Simulation summary

[DFT (PBE)] YbCuSiH (space group P4/nmm, #129): E_form = -0.47 eV/atom
[r2SCAN meta-GGA] Li2CuAlAs2 (space group P-4m2, #115): E_form = -0.56 eV/atom
[r2SCAN meta-GGA] LiAuGe (space group F-43m, #216): E_form = -0.28 eV/atom
[r2SCAN meta-GGA] ThMgSn (space group I4/mmm, #139): E_form = -0.53 eV/atom